DFT results

Formula & Space group & Case & Theory & Surface formation energy [J/m²] \\
\hline
orthorhombic VPaO5 & Pba2, No. 32 & (110) slab & DFT (r2SCAN) & 0.68 \\
monoclinic Y5CaSe6 & C2/m, No. 12 & (131) slab, Y5CaSe6 termination above Y5CaSe6 & DFT (r2SCAN) & 0.52 \\